Simulation summary

WC gives In3Al2N4As in R3m (biaxially strained by -1% in the (10-10) plane) a computed energy band gap of 0.0 eV.

HSE06 gives PdB3 in P-6m2 a computed energy band gap of 0.0 eV.

vdW-DF predicts that Mg2FeH6 in Fm-3m has a computed energy band gap of 2.0 eV.

rSCAN predicts that Cs2Ca2SbAs in P4mm has a computed energy band gap of 2.0 eV.

optB88-vdW gives famatinite (Cu3SbS4) (biaxially strained by +2.4% in the (100) plane) a computed energy band gap of 0.0 eV. When unstrained Cu3SbS4 (famatinite, I-42m) is measured, the band gap is 0.74 eV (298 K).

HSE06 predicts that Rb3SeS2 in P321 has a computed energy band gap of 2.3 eV.

HSE06 predicts that InGaAsP in R3m has a computed energy band gap of 1.1 eV.

HSE06 gives Fe(H2PO4)2·2H2O in P2_1/c a computed energy band gap of 4.3 eV.

HSE06 predicts that Pa2O5H2 in Cmmm has a computed energy band gap of 4.3 eV.

HSE06 predicts that HgBe2SeTe2 in C222 (remark: doubtful) has a computed energy band gap of 0.3 eV.

HSE06 gives SrFeN in Cmcm a computed energy band gap of 0.7 eV.

LDA (VWN) predicts that elpasolite Cs2KCoF6 has a computed energy band gap of 0.0 eV.